DFT results

When RbO2H (Cmc21, #36) is calculated with r2SCAN+rVV10, the volume of the unit cell is 242.4 Å³, the number of formula units Z is 4 and the volume per atom is 15.15 Å³.
We ran hybrid DFT (HSE06) on RuIr2 (Pnma, #62) and found that its cell volume V (Z = 4) is 164.6 Å³.
When Sr4CdPbP2As2 (Pm) is calculated with DFT (r2SCAN), the unit cell volume (Z = 1) is 303.4 Å³ and the volume per atom is 30.34 Å³.
When HfVF6 (Fm-3m) is calculated with WC, the cell volume (Z = 4) is 523.3 Å³.
We ran PBEsol0 on B4As3N (P-43m, #215) and found that its volume of the conventional unit cell is 89.62 Å³ and its number of atoms in the cell is 8.
We ran SevenNet-0 (machine-learned potential) on lead zirconate (P4mm, #99) and found that its unit cell volume (Z = 1) is 76.13 Å³.
We ran DFT (r2SCAN) on Ca2IrO4 (Cmmm) and found that its volume of the conventional unit cell is 200.2 Å³, its number of formula units Z is 2 and its volume per atom is 14.30 Å³.
We ran PET-OMAD-S (machine-learned potential) on Cs2SnPbSe6 (P1, #1) and found that its cell volume (Z = 1) is 350.8 Å³ and its volume per atom is 35.08 Å³.